KSbO3 (R-3), at 300 K / r2SCAN / upper cut-off frequency enclosing 50% of the integrated spectral thermal conductivity κ(ω): 66 cm^-1 / upper cut-off frequency enclosing 90% of the integrated spectral thermal conductivity κ(ω): 197 cm^-1
γ-Er₂Si₂O₇, at 300 kelvin / r2SCAN / upper cut-off frequency enclosing 50% of the integrated spectral thermal conductivity κ(ω): 53 cm^-1 / upper cut-off frequency enclosing 90% of the integrated spectral thermal conductivity κ(ω): 161 cm^-1
BSF (P2₁/m), at 300 kelvin / r2SCAN+rVV10 / upper cut-off frequency enclosing 50% of the integrated spectral thermal conductivity κ(ω): 130 cm^-1 / upper cut-off frequency enclosing 90% of the integrated spectral thermal conductivity κ(ω): 379 cm^-1
α-Cu2P2O7 (C2/c), at 300 K / r2SCAN / upper cut-off frequency enclosing 50% of the integrated spectral thermal conductivity κ(ω): 75 cm^-1
Ba₄Mn₃HfO₁₂ (R-3m), at 300 kelvin / r2SCAN+U / upper cut-off frequency enclosing 50% of the integrated spectral thermal conductivity κ(ω): 59 cm^-1 / upper cut-off frequency enclosing 90% of the integrated spectral thermal conductivity κ(ω): 260 cm^-1
chalcopyrite ZnSnAs₂, at 600 kelvin / r2SCAN+rVV10 / upper cut-off frequency enclosing 50% of the integrated spectral thermal conductivity κ(ω): 40 cm^-1 / upper cut-off frequency enclosing 90% of the integrated spectral thermal conductivity κ(ω): 99 cm^-1
double perovskite Sr₂AlNbO₆, at 300 kelvin / r2SCAN / upper cut-off frequency enclosing 50% of the integrated spectral thermal conductivity κ(ω): 144 cm^-1 / upper cut-off frequency enclosing 90% of the integrated spectral thermal conductivity κ(ω): 377 cm^-1
orthorhombic perovskite TbRhO₃, at 300 kelvin / r2SCAN / upper cut-off frequency enclosing 50% of the integrated spectral thermal conductivity κ(ω): 67 cm^-1 / upper cut-off frequency enclosing 90% of the integrated spectral thermal conductivity κ(ω): 241 cm^-1
In₂Te₂Se (Cc), at 600 kelvin / r2SCAN+rVV10 / upper cut-off frequency enclosing 50% of the integrated spectral thermal conductivity κ(ω): 22 cm^-1 / upper cut-off frequency enclosing 90% of the integrated spectral thermal conductivity κ(ω): 42 cm^-1
PdGaF₆ (P-1), at 600 kelvin / r2SCAN / upper cut-off frequency enclosing 50% of the integrated spectral thermal conductivity κ(ω): 64 cm^-1 / upper cut-off frequency enclosing 90% of the integrated spectral thermal conductivity κ(ω): 157 cm^-1
CuPtF6 (P-1), at 300 K / r2SCAN / upper cut-off frequency enclosing 50% of the integrated spectral thermal conductivity κ(ω): 51 cm^-1 / upper cut-off frequency enclosing 90% of the integrated spectral thermal conductivity κ(ω): 149 cm^-1
Sr₂V₂O₇ (P-1), at 600 kelvin / r2SCAN / upper cut-off frequency enclosing 50% of the integrated spectral thermal conductivity κ(ω): 50 cm^-1 / upper cut-off frequency enclosing 90% of the integrated spectral thermal conductivity κ(ω): 411 cm^-1
AgCoPdO₄ (Imma), at 600 kelvin / r2SCAN+U / upper cut-off frequency enclosing 50% of the integrated spectral thermal conductivity κ(ω): 78 cm^-1 / upper cut-off frequency enclosing 90% of the integrated spectral thermal conductivity κ(ω): 318 cm^-1
YMoN₃ (Ama2), at 600 kelvin / r2SCAN / upper cut-off frequency enclosing 50% of the integrated spectral thermal conductivity κ(ω): 67 cm^-1 / upper cut-off frequency enclosing 90% of the integrated spectral thermal conductivity κ(ω): 314 cm^-1
Hf₂TiO₆ (P4₂/mnm), at 300 kelvin / r2SCAN / upper cut-off frequency enclosing 50% of the integrated spectral thermal conductivity κ(ω): 70 cm^-1 / upper cut-off frequency enclosing 90% of the integrated spectral thermal conductivity κ(ω): 231 cm^-1
PdS₂O₆F₂ (P-3), at 300 kelvin / r2SCAN+rVV10 / upper cut-off frequency enclosing 90% of the integrated spectral thermal conductivity κ(ω): 124 cm^-1
ScAsO3 (C2/c), at 600 K / r2SCAN / upper cut-off frequency enclosing 50% of the integrated spectral thermal conductivity κ(ω): 58 cm^-1 / upper cut-off frequency enclosing 90% of the integrated spectral thermal conductivity κ(ω): 204 cm^-1
Co4SnS8 (F-43m), at 600 K / r2SCAN / upper cut-off frequency enclosing 50% of the integrated spectral thermal conductivity κ(ω): 58 cm^-1 / upper cut-off frequency enclosing 90% of the integrated spectral thermal conductivity κ(ω): 128 cm^-1
La₃LuBeS₇ (P6₃), at 600 kelvin / r2SCAN / upper cut-off frequency enclosing 50% of the integrated spectral thermal conductivity κ(ω): 34 cm^-1 / upper cut-off frequency enclosing 90% of the integrated spectral thermal conductivity κ(ω): 113 cm^-1
ZnIn₂SeS₃ (P1), at 300 kelvin / r2SCAN+rVV10 / upper cut-off frequency enclosing 50% of the integrated spectral thermal conductivity κ(ω): 37 cm^-1 / upper cut-off frequency enclosing 90% of the integrated spectral thermal conductivity κ(ω): 67 cm^-1
Sr₃BiAlO₆ (P2₁/c), at 600 kelvin / r2SCAN / upper cut-off frequency enclosing 50% of the integrated spectral thermal conductivity κ(ω): 53 cm^-1 / upper cut-off frequency enclosing 90% of the integrated spectral thermal conductivity κ(ω): 476 cm^-1
HfSnS3 (Pnma), at 300 K / r2SCAN+rVV10 / upper cut-off frequency enclosing 50% of the integrated spectral thermal conductivity κ(ω): 39 cm^-1 / upper cut-off frequency enclosing 90% of the integrated spectral thermal conductivity κ(ω): 109 cm^-1
La4N2Te3 (Pnma), at 600 K / r2SCAN+rVV10 / upper cut-off frequency enclosing 50% of the integrated spectral thermal conductivity κ(ω): 34 cm^-1 / upper cut-off frequency enclosing 90% of the integrated spectral thermal conductivity κ(ω): 351 cm^-1
CdI2-type MgI₂, at 300 kelvin / r2SCAN+rVV10 / upper cut-off frequency enclosing 50% of the integrated spectral thermal conductivity κ(ω): 46 cm^-1 / upper cut-off frequency enclosing 90% of the integrated spectral thermal conductivity κ(ω): 85 cm^-1